{"formula": "Ga4AlN4As", "sg": "No. 119", "xc": "HSE06", "conventional cell volume (20 atoms) [Å³]": 259.7, "volume per atom [Å³]": 12.98}
{"formula": "Ac3O4Br", "sg": "No. 63", "xc": "r2SCAN", "conventional cell volume [Å³]": 742.1, "number of formula units Z": 4, "volume per atom [Å³]": 23.19}
{"formula": "Ca2GeO4", "sg": "No. 70", "xc": "PBEsol", "conventional cell volume (56 atoms) [Å³]": 772.9, "volume per atom [Å³]": 13.80}
{"formula": "K2OsRuF12", "sg": "No. 5", "xc": "SevenNet-0 (machine-learned potential)", "conventional cell volume (32 atoms) [Å³]": 632.8}
{"formula": "W3V", "sg": "No. 123", "xc": "r2SCAN", "conventional cell volume [Å³]": 61.12, "number of atoms in the cell": 4, "volume per atom [Å³]": 15.28}
{"formula": "InAlSbBi", "sg": "R3m", "xc": "PBE+D3(BJ)", "conventional cell volume (hexagonal axes, Z = 3) [Å³]": 407.2}
{"formula": "SnGeTe2", "sg": "No. 6", "xc": "SevenNet-l3i5 (machine-learned potential)", "conventional cell volume [Å³]": 370.8, "number of formula units Z": 3}
{"formula": "Co3NiSi2", "sg": "No. 6", "xc": "MACE-MPA-0 (machine-learned potential)", "conventional cell volume [Å³]": 128.0, "number of formula units Z": 2}
{"formula": "Ba3V2S8", "sg": "No. 166", "xc": "r2SCAN+rVV10", "conventional cell volume (hexagonal axes, 39 atoms) [Å³]": 1007}
{"formula": "Li2SiOS2", "sg": "Cmc21", "xc": "r2SCAN", "conventional cell volume [Å³]": 408.7, "number of formula units Z": 4, "volume per atom [Å³]": 17.03}
{"formula": "PdF2-type NiF2", "xc": "r2SCAN+U", "conventional cell volume [Å³]": 121.8, "number of atoms in the cell": 12}
{"formula": "Zn15RhO16", "sg": "No. 8", "xc": "r2SCANh", "conventional cell volume (64 atoms) [Å³]": 762.9, "volume per atom [Å³]": 11.92}
{"formula": "Pd7In", "sg": "No. 139", "xc": "MS-B86bl", "conventional cell volume (16 atoms) [Å³]": 244.5}
{"formula": "LiHfPdGa", "sg": "No. 216", "xc": "PBEsol", "conventional cell volume [Å³]": 242.5, "number of formula units Z": 4}
{"formula": "Sb4SSe2Te3", "sg": "Cm", "xc": "PET-MAD-S 1.6+D3(BJ) (machine-learned potential)", "conventional cell volume (20 atoms) [Å³]": 591.0}
{"formula": "Cs2O", "sg": "Fm-3m", "xc": "PBE", "conventional cell volume (12 atoms) [Å³]": 386.3, "volume per atom [Å³]": 32.19}
{"formula": "Ta3Sb2", "sg": "No. 166", "xc": "r2SCAN", "conventional cell volume (hexagonal axes) [Å³]": 634.5, "number of formula units Z": 6}
{"formula": "Co2TiSnO6", "sg": "No. 146", "xc": "rigid-ion Morse (force field)", "conventional cell volume (hexagonal axes) [Å³]": 331.1, "number of atoms in the cell": 30}
{"formula": "YPSe4", "sg": "No. 2", "xc": "rVV10", "conventional cell volume (Z = 2) [Å³]": 327.8}
{"formula": "Ni3VSe4", "sg": "No. 215", "xc": "r2SCAN", "conventional cell volume (8 atoms) [Å³]": 160.4, "volume per atom [Å³]": 20.05}
{"formula": "ScCuRhSi2", "sg": "No. 119", "xc": "r2SCAN-L", "conventional cell volume (10 atoms) [Å³]": 150.5}
{"formula": "Sc2CS", "sg": "P63/mmc", "xc": "PET-MAD-S 1.6 (machine-learned potential)", "conventional cell volume (8 atoms) [Å³]": 122.9}
{"formula": "ZrCuAl", "sg": "No. 74", "xc": "PBEsol", "conventional cell volume [Å³]": 190.4, "number of formula units Z": 4}
{"formula": "Zn2HgSSe2", "sg": "No. 36", "xc": "PBEsol", "conventional cell volume (24 atoms) [Å³]": 558.1}